DFT results

Within DFT (PBEsol), orthorhombic Co4Ir2MoNb (Amm2) is found to have a magnetic moment of 0.50 μB/formula unit. Within HSE06 hybrid DFT, ZrTaN3 (Pnma) is found to have a magnetic moment per formula unit of 0.00 μB. Within r2SCAN-L, Pb2FeO2F2 (I4/mmm) (remark: another spin order may be lower) is found to have a magnetic moment of 3.62 μB per formula unit. Within HSE06 hybrid DFT, rhombohedral AgYO2 (R-3m) is found to have a net magnetic moment of 0.00 μB per formula unit. Within r2SCAN meta-GGA, NaAg4GaO4 (C2221) is found to have a net moment of 0.00 μB/formula unit. tetragonal CuPdCr2 (P4/mmm) was studied in HSE12 (remark: doubtful: it relaxed to a cell whose proportions differ from the given one's by over 8%), where its total magnetic moment per formula unit equals 0.00 μB. Within r2SCAN+U, monoclinic CrCaF5 (C2/c) is found to have a magnetic moment of 0.00 μB/formula unit. Within HSE06+SOC, tetragonal MnNaKH6 (I-4m2) (remark: another spin order may be lower) is found to have a net moment per formula unit of 3.00 μB. rhombohedral Zn2Mg2RbAs3 (R-3m) was studied in r2SCAN meta-GGA, where its total spin moment per formula unit equals 0.00 μB. tetragonal ZnMn6SiN2 (P4/mmm) was studied in DFT (PBEsol) (remark: another spin order may be lower), where its magnetic moment per formula unit equals 6.58 μB. Within r2SCAN+U, orthorhombic MnNi2O4 (Imma) is found to have a magnetic moment of 7.0 μB per formula unit. Within DFT (PBE), FeNi2O3 (P-3m1) (remark: not the ground state) is found to have a total spin moment per formula unit of 7.74 μB. Within r2SCAN+U, orthorhombic Sc2Cu2O5 (Pna2_1) is found to have a total spin moment of 0.00 μB/formula unit. orthorhombic FeNi3 (Pmmn) was studied in DFT (PBEsol), where its magnetic moment per formula unit equals 4.48 μB. Within r2SCAN+rVV10, tetragonal Co4LaRb2Ge4 (I4/mmm) is found to have a net moment per formula unit of 0.00 μB. Within r2SCAN meta-GGA, Cs2MgU3O12 (R-3m) is found to have a net moment m per formula unit of 1.19 μ_B. orthorhombic Ga4CdSrO8 (Imm2) was studied in r2SCAN meta-GGA, where its total spin moment per formula unit equals 0.00 μB. hexagonal AgBaC4 (P6/mmm) was studied in r2SCAN+rVV10, where its total spin moment per formula unit equals 0.00 μB. Within r2SCAN meta-GGA, triclinic NiBa2Ge2P5 (P1) is found to have a magnetic moment of 0.00 μB per formula unit. Within r2SCAN meta-GGA, hexagonal Ir2ScFe3O9 (P6_3/mcm) is found to have a net magnetic moment of 0.00 μB/formula unit. orthorhombic MnMoSb2 (Pmc2_1) was studied in r2SCAN+rVV10, where its total spin moment equals 3.05 μB per formula unit. orthorhombic BiSn2Pt3Zr2Lu (Imm2) was studied in r2SCAN meta-GGA, where its magnetic moment equals 0.00 μB/formula unit. Within r2SCAN meta-GGA, CuCo3Cr4O12 (R3) (remark: another spin order may be lower) is found to have a magnetic moment of 12.96 μB/formula unit. cubic Co7V4Ge6 (Im-3m) was studied in DFT (PBE) (remark: another spin order may be lower), where its magnetic moment equals 5.22 μB/formula unit.